r²SCAN gives CaAg9Sn2 in R-3m a density of states at the Fermi level with spin-orbit coupling of 0.34 per eV per atom.

r²SCAN predicts that NiInSb in F4̄3m, #216 has a density of states at the Fermi level with spin-orbit coupling of 0.34 per eV per atom.

r²SCAN gives MgPd₆Te in P4/mmm, #123 a density of states at the Fermi level with spin-orbit coupling of 0.50 per eV per atom.

r²SCAN gives TaNb₂In in P4/mmm, #123 a density of states at the Fermi level with spin-orbit coupling of 0.53 per eV per atom.

r²SCAN gives CaTa₆C₃S₆ in C2/m, #12 a density of states at the Fermi level with spin-orbit coupling of 0.22 per eV per atom and a cohesive energy Ec including the spin-orbit interaction of 6.70 eV per atom.

r²SCAN predicts that Ca₃Ga₂Sn₂ in Immm, #71 has a density of states at the Fermi level with spin-orbit coupling of 0.25 per eV per atom.

r²SCAN predicts that LaPtAl3 in I4mm has a density of states at the Fermi level with spin-orbit coupling of 0.47 per eV per atom and a cohesive energy Ec including the spin-orbit interaction of 4.87 eV per atom.

r²SCAN predicts that SrAu₅Ga in I4̄m2, #119 has a density of states at the Fermi level with spin-orbit coupling of 0.30 per eV per atom.